First-principles data

With PBE, we obtain for Ho3Pd4Ge4 (Immm) a bulk modulus of 114 GPa.
Calculations on antifluorite Na2Se (Fm-3m) with PBEsol yield a bulk modulus of 25 GPa.
Calculations on A15 SnV<sub>3</sub> (Pm-3n) with PBEsol yield a bulk modulus of 179 GPa.
Calculations on IrCu (P4/mmm) with PET-OMAD-S (machine-learned potential) yield a bulk modulus of 234 GPa.
With r2SCAN, we obtain for W3IrB3 (Cmcm) a bulk modulus of 353 GPa.
Calculations on TaPt (P4/mmm) with PBE yield a bulk modulus of 248 GPa.
Calculations on Mo<sub>3</sub>Ta (Cmmm) with PBEsol yield a bulk modulus of 264 GPa.
Calculations on CaIn2P2 (P63/mmc) with r2SCAN yield a bulk modulus of 60 GPa.